At the PBEsol+DMFT level, Cu2Co2PtNi (P4/mmm) (+0.5% biaxial strain in the (001) plane) shows an electronic heat capacity coefficient γ of 133.32 mJ/(mol K²).
At the r²SCAN level, La2Ni12Cu5 (R-3m) shows an energy above hull of 54 meV/atom, a cohesive energy of 4.47 eV/atom, a states at Fermi level of 0.85 per eV per atom, an unenhanced Sommerfeld coefficient of 38.2 mJ/(mol K²) and a density of 8.75 g/cm³.
At the r2SCAN+rVV10 level, amorphous Sb20Ag15Ge15Se50 (remark: a learned potential made the glass) shows a vibrational entropy at 300 K of 5.35 k_B per atom and a zero-point energy of 22.5 meV/atom.
At the PBEsol+DMFT level, BaIrRh2In4 (R-3m) shows an electronic heat capacity coefficient γ of 10.584 mJ/(mol K²).
According to r²SCAN, PdGa12Al6 (R-3) has an energy above hull of 137 meV/atom, a cohesive energy of 3.12 eV/atom, a states at Fermi level of 0.33 per eV per atom, an unenhanced Sommerfeld coefficient of 14.6 mJ/(mol K²) and a density of 5.30 g/cm³.
At the r2SCAN+rVV10 level, Hf2TiTe4 (C2/m) shows an energy above hull of 6 meV/atom, a cohesive energy of 4.94 eV/atom, a states at Fermi level of 0.54 per eV per atom, an unenhanced Sommerfeld coefficient of 8.89 mJ/(mol K²), a density of 8.38 g/cm³ and a formation energy with spin-orbit coupling of -0.885 eV/atom.
According to r²SCAN, NiRuIr3 (P21/m) has an energy above hull of 83 meV/atom, a cohesive energy of 6.42 eV/atom, a states at Fermi level of 1.19 per eV per atom, an unenhanced Sommerfeld coefficient of 14.05 mJ/(mol K²), a density of 18.18 g/cm³ and a formation energy with spin-orbit coupling of 0.038 eV/atom.
According to r²SCAN, Ca2RuAl3 (P63/mmc) has an energy above hull of 48 meV/atom, a cohesive energy of 3.98 eV/atom, a states at Fermi level of 0.62 per eV per atom, an unenhanced Sommerfeld coefficient of 8.82 mJ/(mol K²) and a density of 3.66 g/cm³.
At the PBEsol+DMFT level, 1T-TiSe2 (P-3m1) (-1.2% uniaxial strain along [1-100]) shows an electronic heat capacity coefficient γ of 1.743 mJ/(mol K²).
At the r2SCAN, harmonic, at constant volume level, 27R-SiC shows a harmonic heat capacity at 298 K by r2SCAN of 26.4 J/(mol K). When SiC (phase not stated) is measured, the heat capacity is 27 J/(mol K) (300 K).
According to PBEsol+DMFT, TaNiTe2 (Pmna) has an electronic heat capacity coefficient γ of 4.608 mJ/(mol K²).
At the r2SCAN+rVV10 level, La6P2NSe3 (C2/m) shows an energy above hull of 46 meV/atom, a cohesive energy of 5.80 eV/atom, a states at Fermi level of 0.40 per eV per atom, an unenhanced Sommerfeld coefficient of 11.4 mJ/(mol K²) and a density of 6.06 g/cm³.
According to r²SCAN, PtCu2Zn (Pmmn) has an energy above hull of 54 meV/atom, a cohesive energy of 4.01 eV/atom, a states at Fermi level of 0.30 per eV per atom, an unenhanced Sommerfeld coefficient of 2.88 mJ/(mol K²), a density of 12.44 g/cm³ and a formation energy with spin-orbit coupling of -0.265 eV/atom.
According to r²SCAN, YPdSn (P-62m) has an energy above hull of 99 meV/atom, a cohesive energy of 4.72 eV/atom, a states at Fermi level of 0.55 per eV per atom, an unenhanced Sommerfeld coefficient of 3.87 mJ/(mol K²), a density of 7.90 g/cm³ and a formation energy with spin-orbit coupling of -0.889 eV/atom.
At the r²SCAN level, Ti2Ir5Si (Pbam) shows an energy above hull of 0.0 meV/atom, a cohesive energy of 7.12 eV/atom, a states at Fermi level of 0.27 per eV per atom, an unenhanced Sommerfeld coefficient of 5.04 mJ/(mol K²), a density of 16.07 g/cm³ and a formation energy with spin-orbit coupling of -0.893 eV/atom.
At the r2SCAN+rVV10 level, La6MnSb2 (P-62m) shows an energy above hull of 33 meV/atom, a cohesive energy of 4.52 eV/atom, a states at Fermi level of 0.64 per eV per atom, an unenhanced Sommerfeld coefficient of 13.50 mJ/(mol K²), a density of 6.39 g/cm³ and a formation energy with spin-orbit coupling of -0.698 eV/atom.
At the r²SCAN level, Ca2Pd2Al (C2/c) shows an energy above hull of 0.0 meV/atom, a cohesive energy of 3.98 eV/atom, a states at Fermi level of 0.29 per eV per atom, an unenhanced Sommerfeld coefficient of 3.40 mJ/(mol K²) and a density of 4.91 g/cm³.
At the PBEsol+DMFT level, D022 TaPd3 shows an electronic heat capacity coefficient γ of 3.228 mJ/(mol K²).
According to r²SCAN, Mg4Pd3As (R-3m) has an energy above hull of 112 meV/atom, a cohesive energy of 3.37 eV/atom, a states at Fermi level of 0.33 per eV per atom, an unenhanced Sommerfeld coefficient of 6.16 mJ/(mol K²) and a density of 6.16 g/cm³.
According to harmonic phonons (r2SCAN, with PBEsol+U's Born charges), Mg2Mn(CN2)3 (P-3m1) has a harmonic heat capacity at 298 K by r2SCAN of 196 J/(mol K).
According to r²SCAN, IrCu2Zn8 (Immm) has an energy above hull of 40 meV/atom, a cohesive energy of 2.57 eV/atom, a states at Fermi level of 0.25 per eV per atom, an unenhanced Sommerfeld coefficient of 6.5 mJ/(mol K²), a density of 9.31 g/cm³ and a formation energy with spin-orbit coupling of -0.140 eV/atom.
According to r²SCAN, NaTbO2 (I41/amd) has an isochoric heat capacity (50 K) of 15.2 J/(mol K), an isochoric heat capacity (100 K) of 38.8 J/(mol K), an isochoric heat capacity (200 K) of 70.8 J/(mol K), an isochoric heat capacity (298 K) of 84.0 J/(mol K), an isochoric heat capacity (600 K) of 95.2 J/(mol K) and an isochoric heat capacity (1000 K) of 98.0 J/(mol K).
At the r²SCAN level, MgGeN2 (I-42d) shows an isochoric heat capacity (50 K) of 4.8 J/(mol K), an isochoric heat capacity (100 K) of 20.4 J/(mol K), an isochoric heat capacity (200 K) of 49.2 J/(mol K), an isochoric heat capacity (298 K) of 68.0 J/(mol K), an isochoric heat capacity (600 K) of 89.6 J/(mol K) and an isochoric heat capacity (1000 K) of 95.6 J/(mol K).
At the r2SCAN+rVV10 level, Nb2PS10 (P21212) shows a vibrational entropy (50 K) of 34 J/(mol K), a vibrational entropy (100 K) of 96 J/(mol K), a vibrational entropy (200 K) of 224 J/(mol K), a vibrational entropy (298 K) of 325 J/(mol K), a vibrational entropy (600 K) of 532 J/(mol K) and a vibrational entropy (1000 K) of 693 J/(mol K).
At the r²SCAN level, Zr6MnSb2 (P-62m) shows an energy above hull of 0.0 meV/atom, a cohesive energy of 5.27 eV/atom, a states at Fermi level of 0.56 per eV per atom, an unenhanced Sommerfeld coefficient of 11.97 mJ/(mol K²), a density of 7.15 g/cm³ and a formation energy with spin-orbit coupling of -0.548 eV/atom.
At the r²SCAN level, MgAg2Au (P4/mmm) shows an energy above hull of 47 meV/atom, a cohesive energy of 2.98 eV/atom, a states at Fermi level of 0.27 per eV per atom, an unenhanced Sommerfeld coefficient of 2.56 mJ/(mol K²), a density of 10.45 g/cm³ and a formation energy with spin-orbit coupling of -0.261 eV/atom.
According to r2SCAN, quasi-harmonic to first order, at constant pressure, with the electrons' part, if any, K6Mg3As4S12 (I-43d) has a heat capacity at constant pressure at 300 K by r2SCAN of 575 J/(mol K).
According to r²SCAN, SrAg3Ga3 (P21/m) has an energy above hull of 91 meV/atom, a cohesive energy of 2.92 eV/atom, a states at Fermi level of 0.37 per eV per atom, an unenhanced Sommerfeld coefficient of 6.09 mJ/(mol K²) and a density of 7.05 g/cm³.
According to r2SCAN+rVV10, Cu2GeTe3 (Fdd2) has an energy above hull of 19 meV/atom, a cohesive energy of 3.40 eV/atom, a states at Fermi level of 0.07 per eV per atom, an unenhanced Sommerfeld coefficient of 1.02 mJ/(mol K²), a density of 6.11 g/cm³ and a formation energy with spin-orbit coupling of -0.088 eV/atom. In the lab, Cu2GeTe3 (phase not stated) shows a density of 5.92 g/cm³ and a formation enthalpy of -92 kJ/mol (298 K, EMF).
According to r2SCAN+rVV10, Ba4TeSeAt2 (P2/m) has an energy above hull of 6 meV/atom, a states at Fermi level of 0.51 per eV per atom, an unenhanced Sommerfeld coefficient of 9.68 mJ/(mol K²), a density of 5.81 g/cm³ and a formation energy with spin-orbit coupling of -1.771 eV/atom.
According to PBEsol+DMFT, TiAl3-type VPd3 (+3% shear strain between [100] and [001]) has an electronic heat capacity coefficient γ of 15.764 mJ/(mol K²).
According to r²SCAN, La12Y3Sc (P4/mmm) has an energy above hull of 8 meV/atom, a cohesive energy of 3.96 eV/atom, a states at Fermi level of 0.87 per eV per atom, an unenhanced Sommerfeld coefficient of 32.6 mJ/(mol K²) and a density of 5.56 g/cm³.